With DFT-r2SCAN, we obtain for Co5Fe2Ni3 (P3m1) a density of states within about 0.2 eV of the Fermi level of 0.794 states/eV per atom, a spin polarisation near the Fermi level of -67.74 % and a largest spin moment on one atom of 2.816 μB. With DFT-r2SCAN, we obtain for HoN4Tm2Y (P2/m) a mean electron effective mass of 0.20 m_e.